Calculated properties

rhombohedral PbSn2As2 [R-3m]
functional: r2SCAN+rVV10
conventional cell volume (hexagonal axes): 394.1 Å³
number of formula units Z: 3

monoclinic Tl5Br2Cl3 [C2/m]
functional: r2SCAN+rVV10
conventional cell volume: 666.8 Å³
number of atoms in the cell: 20

monoclinic CsSc13In12Hf5Se36 [P2/m]
functional: r2SCAN+rVV10
conventional cell volume (Z = 1): 1853 Å³

spinel MgGa2O4 [Fd-3m]
functional: DFT-HSE06
conventional cell volume (56 atoms): 579.4 Å³